According to WC, barium gold nitride (Ba2AuN) in R-3m, No. 166 has a conventional cell volume (hexagonal axes) of 326.2 Å³ and a number of atoms in the cell of 12. At the PBE+U level, low-temperature orthorhombic La2NiO4 shows a unit cell volume of 389.2 Å³ and a number of formula units Z of 4. According to DFT-r2SCAN, Tl2Hg3Te4 in C2/c has a volume of the unit cell (36 atoms) of 1237 Å³. According to DFT-r2SCAN, In5As4P in I-4, No. 82 has a unit cell volume of 557.8 Å³ and a number of formula units Z of 2. At the DFT-HSE06 level, PbBi2TiO6 in R3 shows a unit-cell volume (hexagonal axes) of 467.6 Å³ and a number of formula units Z of 3. At the PET-MAD-S 1.6 (machine-learned potential) level, barium strontium lead telluride (BaSr7Pb2Te10) in Amm2, No. 38 shows a volume of the unit cell (40 atoms) of 1503 Å³. At the DFT-PBEsol level, vanadium molybdenum nitride (VMoN2) in P-3m1, No. 164 shows a unit cell volume of 36.42 Å³, a number of formula units Z of 1 and a volume per atom of 9.105 Å³. According to PET-MAD-S 1.6 (machine-learned potential), intermetallic Mg3Pt2AuGa3 in P-62m, No. 189 (remark: doubtful: it relaxed to a cell whose proportions differ from the given one's by over 8%) has a unit-cell volume (Z = 1) of 156.8 Å³ and a volume per atom of 17.43 Å³.